When In2BaSiS6 (Cc) is calculated with r²SCAN+rVV10, the E_form is -1.16 eV per atom.
When CuFeC2O6 (R-3) is calculated with r²SCAN, the E_form is -1.31 eV per atom.
When K3ReO2(CN)4 (P-1) is calculated with r²SCAN+rVV10, the E_form is -0.64 eV per atom.
When IrLuGe2 (Cmcm) is calculated with r²SCAN, the E_form is -0.68 eV per atom.